First-principles data

Task: estimate the r²SCAN result for Ga4AgRhY2 (Amm2, no. 38).
Answer: principal EFG component Vzz at the Rh site -4.53 ×10²¹ V/m², rhodium electric field gradient (EFG) asymmetry parameter 0.93, principal EFG component Vzz at the Ag site 4.27 ×10²¹ V/m² and silver electric field gradient (EFG) asymmetry parameter 0.03

Task: estimate the r²SCAN result for Al3AuPd5 (P63/mcm, no. 193).
Answer: principal EFG component Vzz at the Al site 2.45 ×10²¹ V/m², aluminum electric field gradient (EFG) asymmetry parameter 0.29, Al quadrupolar coupling magnitude 8.69 MHz and highest Al NQR frequency 2.56 MHz

Q: What does r²SCAN give for SnAl3Au4Ca2 (P-4m2, no. 115)?
A: The principal EFG component Vzz at the Ca site is 1.12 ×10²¹ V/m², the calcium electric field gradient (EFG) asymmetry parameter is 0.41, the Ca quadrupolar coupling magnitude is 1.11 MHz, the highest Ca NQR frequency is 0.233 MHz, the principal EFG component Vzz at the Sn site is -5.33 ×10²¹ V/m² and the tin electric field gradient (EFG) asymmetry parameter is 0.00.

Task: estimate the r²SCAN result for CaYIr2Al (Imm2).
Answer: principal EFG component Vzz at the Ca site -3.31 ×10²¹ V/m², calcium electric field gradient (EFG) asymmetry parameter 0.20, Ca quadrupolar coupling magnitude 3.27 MHz, highest Ca NQR frequency 0.697 MHz, principal EFG component Vzz at the Y site -8.10 ×10²¹ V/m² and yttrium electric field gradient (EFG) asymmetry parameter 0.65

Q: What does r2SCAN+rVV10 give for NH4F·NH3 (Pca21, no. 29)?
A: The principal EFG component Vzz at the F site is -0.64 ×10²¹ V/m² and the fluorine electric field gradient (EFG) asymmetry parameter is 0.95.

Q: What does r2SCAN+U give for Fe4La2SrBa5O15 (Cc, no. 9)?
A: The principal EFG component Vzz at the Sr site is -4.79 ×10²¹ V/m², the strontium electric field gradient (EFG) asymmetry parameter is 0.53, the Sr quadrupolar coupling magnitude is 35.3 MHz and the highest Sr NQR frequency is 5.75 MHz.

Task: estimate the r²SCAN result for Rh3Li2B2 (Pbam, no. 55).
Answer: principal EFG component Vzz at the Li site 0.14 ×10²¹ V/m², lithium electric field gradient (EFG) asymmetry parameter 0.53, Li quadrupolar coupling magnitude 0.139 MHz, highest Li NQR frequency 0.072 MHz, principal EFG component Vzz at the B site -0.15 ×10²¹ V/m² and boron electric field gradient (EFG) asymmetry parameter 0.95

Q: What does r2SCAN+U give for CoMgF6 (R-3, no. 148)?
A: The principal EFG component Vzz at the Mg site is -0.13 ×10²¹ V/m², the magnesium electric field gradient (EFG) asymmetry parameter is 0.00, the Mg quadrupolar coupling magnitude is 0.627 MHz, the highest Mg NQR frequency is 0.188 MHz, the principal EFG component Vzz at the Co site is 14.1 ×10²¹ V/m² and the cobalt electric field gradient (EFG) asymmetry parameter is 0.00.

Task: estimate the r2SCAN+rVV10 result for CuBiSrSe3 (P21/m, no. 11).
Answer: principal EFG component Vzz at the Sr site 1.55 ×10²¹ V/m², strontium electric field gradient (EFG) asymmetry parameter 0.29, Sr quadrupolar coupling magnitude 11.4 MHz, highest Sr NQR frequency 1.89 MHz, principal EFG component Vzz at the Bi site -12.4 ×10²¹ V/m² and bismuth electric field gradient (EFG) asymmetry parameter 0.24

Q: What does r²SCAN give for SmMo6Se8 (R-3)?
A: The principal EFG component Vzz at the Mo site is -3.31 ×10²¹ V/m², the molybdenum electric field gradient (EFG) asymmetry parameter is 0.77, the Mo quadrupolar coupling magnitude is 1.76 MHz and the highest Mo NQR frequency is 0.483 MHz.

Task: estimate the r²SCAN result for Ag3La4Si (P4/mmm, no. 123).
Answer: principal EFG component Vzz at the Si site 1.49 ×10²¹ V/m² and silicon electric field gradient (EFG) asymmetry parameter 0.00

Q: What does r²SCAN give for Al3MoTi2 (Cmmm, no. 65)?
A: The principal EFG component Vzz at the Ti site is 2.46 ×10²¹ V/m², the titanium electric field gradient (EFG) asymmetry parameter is 0.02, the Ti quadrupolar coupling magnitude is 14.7 MHz, the highest Ti NQR frequency is 3.15 MHz, the principal EFG component Vzz at the Mo site is -0.63 ×10²¹ V/m² and the molybdenum electric field gradient (EFG) asymmetry parameter is 0.03.